bcc Nd (Im-3m, no. 229) by r²SCAN → mean Bader charge (Nd) 0.00 e
SrSc4Pt5 (P4/mmm) by r²SCAN → mean Bader charge (Sr) 1.31 e, mean Bader charge (Sc) 1.68 e, mean Bader charge (Pt) -1.61 e
Na3Ni2PtO6 (C2/m) by r²SCAN+U → mean Bader charge (Na) 0.87 e, mean Bader charge (Ni) 1.31 e, mean Bader charge (Pt) 1.63 e, mean Bader charge (O) -1.14 e
La$_{2}$Au$_{3}$ZnGe$_{4}$ (P-4m2, no. 115) by r²SCAN → mean Bader charge (La) 1.62 e, mean Bader charge (Au) -1.00 e, mean Bader charge (Zn) 0.14 e, mean Bader charge (Ge) -0.09 e